- Cd3Hg2SSe4 in R3m: PET-MAD-S 1.6 (machine-learned potential) conventional cell volume (hexagonal axes, 30 atoms) 854.5 Å³, volume per atom 28.48 Å³
- In2B2N3P in P3m1: PBE+D3(BJ) conventional cell volume 105.0 Å³, number of atoms in the cell 8